Zr4SiGe [Imma]; r2SCAN; unit cell volume: 477.7 Å³; number of formula units Z: 4
Ba2O5Pu [C2/c, #15]; r2SCAN; unit cell volume (32 atoms): 574.4 Å³
Ba2CuO2Se2Zn [P3m1, #156]; r2SCAN; volume of the conventional unit cell (8 atoms): 180.7 Å³
Ba5Pd2Zn5 [C2/m]; r2SCAN; unit cell volume: 757.0 Å³; number of atoms in the cell: 24
CHf4N3 [Pm-3m, #221]; LDA; cell volume (8 atoms): 90.70 Å³
FePdTe2 [P-3m1, #164]; r2SCAN; unit cell volume (4 atoms): 86.14 Å³
CuLa3PbSe7 [P6_3, #173]; r2SCAN; volume of the unit cell (Z = 2): 647.1 Å³
Cd3Pt [C2/m, #12]; LDA; conventional cell volume: 141.7 Å³; number of atoms in the cell: 8
In8Te3Se2S3 [P4mm]; PBE; conventional cell volume: 406.0 Å³; number of formula units Z: 1; volume per atom: 25.37 Å³
Co3Ga2Ni3 [Pmmm, #47]; PBEsol; unit cell volume: 88.32 Å³; number of atoms in the cell: 8; volume per atom: 11.04 Å³
manganous oxide [P6_3/mmc, #194]; r²SCAN+U; cell volume: 131.9 Å³; number of formula units Z: 6; volume per atom: 10.99 Å³
NiAg2In [I4/mmm]; HSE06; cell volume V: 132.7 Å³; number of formula units Z: 2
D022 TaPd3 [I4/mmm]; LDA; unit cell volume: 116.0 Å³; number of atoms in the cell: 8
Se4TeTi2V [C2/m, #12]; r²SCAN+rVV10; unit cell volume (32 atoms): 693.8 Å³
AlGa4In2Sb7 [R3m, #160]; r2SCAN; unit cell volume (hexagonal axes): 1292 Å³; number of formula units Z: 3
CaCoPtSi2 [I-4m2]; PBEsol; cell volume V (Z = 2): 157.2 Å³